DFT results

crystal, symmetry, case, functional, result
Nb3CrC4, #221, -, HSE, volume 11 Å³/atom
BaInAl, #62, -, r²SCAN, plasma frequency 1.80 eV; rms Fermi velocity 5.12 ×10⁵ m/s; resistivity times mean free path 83.5 ×10⁻¹⁶ Ω m²; lowest plasma frequency 1.43 eV; highest plasma frequency 2.26 eV; resistivity times mean free path along best axis 58.1 ×10⁻¹⁶ Ω m²
"cubic CaF2(110) on top of tetragonal BiOBr(001), coincidence cell 2", -, -, r2SCAN+rVV10 with HSE06 band edges, valence offset (film less substrate) -1.38 eV; conduction offset (film less substrate) 5.32 eV
Sc6C2Bi3, #139, "(101) facet, 4.3 Å thick", GGA-PBEsol, density of states within about 0.2 eV of the Fermi level 0.905 states/eV per atom